Ti2CrIr2CuGa2 in P-4m2 | vdW-DF (remark: another spin order may be lower) | magnetic moment: 1.18 μB/formula unit
zinc-blende boron phosphide in F-43m | HSE06+D3 | magnetic moment: 0.00 μB/formula unit
Sc2CoSn in P4/mmm | PBEsol (remark: doubtful; another spin order may be lower) | magnetic moment: 0.55 μB/formula unit
h-MgO in P63/mmc | r2SCAN+rVV10 | magnetic moment: 0.00 μB/formula unit
Ba2CuB6O12 in R-3 | PBEsol (remark: another spin order may be lower) | magnetic moment: 1.00 μB/formula unit
CdMnO3 in I4/mcm | PBEsol+U | magnetic moment: 0.00 μB/formula unit
TiV2Co in Immm | r2SCAN | magnetic moment: 0.62 μB/formula unit
GdPt3 in Pm-3m | PBEsol (remark: other calculations of this phase find no net moment) | magnetic moment: 7.04 μB/formula unit
SrBiFeNbO6 in R3 | PBEsol+U (remark: another spin order may be lower) | magnetic moment: 4.0 μB/formula unit
vanadium phosphide in I4_1md | r2SCAN+rVV10 | magnetic moment: 0.00 μB/formula unit
ScSb3S6 in Cmc2_1 | r2SCAN+rVV10 | magnetic moment: 0.00 μB/formula unit
GeSiO4 in I41md | r2SCAN | magnetic moment: 0.00 μB/formula unit
VRu2Si in Fm-3m | WC (remark: not the ground state) | magnetic moment: 0.88 μB/formula unit
zinc fluoride in P4_2/nmc | rev-vdW-DF2 | magnetic moment: 0.00 μB/formula unit
CoCuAl in P3m1 | LDA (VWN) (remark: another spin order may be lower) | magnetic moment: 0.79 μB/formula unit
CuBe2F6 in C2/c | r2SCAN (remark: the magnetic order is undecided) | magnetic moment: 1.00 μB/formula unit